Q: What does r²SCAN give for the copper germanide Cu4Ge [Imma, no. 74]?
A: The energy above hull is 63 meV/atom, the cohesive energy is 3.83 eV/atom, the states at Fermi level is 0.29 per eV per atom, the unenhanced Sommerfeld coefficient is 3.35 mJ/(mol K²) and the density is 8.82 g/cm³.

Task: estimate the PBEsol+DMFT result for the rhodium boride Rh2B3 [P63/mmc, no. 194].
Answer: electronic heat capacity coefficient γ 5.165 mJ/(mol K²)